compound & symmetry & system & functional & remark & result & measured \\
\hline
InB3N4 & P-43m, cubic & - & rev-vdW-DF2 & - & computed direct band gap 3.433 eV & - \\
BaLiPo3 & Cmcm, orthorhombic & - & the learned potential PET-MAD, at its own relaxed structure and not DFT's & - & MLIP-relaxed volume 35.85 Å³/atom; MLIP formation energy (MLIP-relaxed structures) -1.055 eV/atom & - \\
rhombohedral NaN3 & - & ε_[11-20] = +1%, uniaxial & DFT (PBEsol) & doubtful: the cell may not be fully relaxed & min. Na–1NN distance 2.498 Å; longest Na bond length in the first coordination shell 2.509 Å; average transverse strain -0.261 % & - \\
BiCl3 & Pnma, orthorhombic & - & r²SCAN+D4 & - & crystal density 4.92 g/cc & BiCl3 (Pna21): density 4.75 g/cm³ (given as specific gravity) \\
Pb4CuO5 & C2/m & - & r2SCAN meta-GGA & - & maximum on-site magnetic moment 0.62 μ_B; magnetization 0.00 T; energetic preference for ferromagnetism over the lowest-lying alternative ordering -10 meV per magnetic atom & - \\
Nb3Ti & P4/mmm, tetragonal & - & DFT (PBEsol) & - & min. optical phonon freq. at Γ (imag. as negative) 100.6 1/cm & - \\
antifluorite Li2Se & - & ε_[001] = -0.8%, uniaxial & DFT (PBEsol) & - & computed band gap Eg 2.76 eV & - \\
Si2P2O & Cmc21, orthorhombic & - & DFT (PBEsol) & - & formation enthalpy -0.81 eV/atom & - \\
MnLiBO3 & P-1, triclinic & double counting: following, kelvin: 600 & PBEsol+DMFT at 600 K & - & proportion of states on the magnetic ions at the poorer edge of the DMFT band gap, defined as 0 if the gap is absent or set by a broad band 0.0 %; DMFT average long-lived local moment per Mn atom 4.9 μ_B & - \\
NbHfCN & P3m1, trigonal & - & DFT (PBEsol) & without LO-TO splitting & highest optical phonon frequency at Γ 721 1/cm & - \\
SnHfS3 & Pnma, orthorhombic & - & r2SCAN meta-GGA & - & modulus of rigidity 17 GPa; elastic modulus 40 GPa & - \\
Ni2AlSi3 & Pn-3m & - & r2SCAN meta-GGA & - & total magnetic moment per atom 0.00 Bohr magnetons per atom & - \\